Computed values

Formula; Space group; Theory; Result
BaTcP; P4/nmm; PBEsol; net magnetic moment 0.00 μB per formula unit
KBaZrTaO6; #216; r²SCAN; total magnetic moment 0.00 μB/formula unit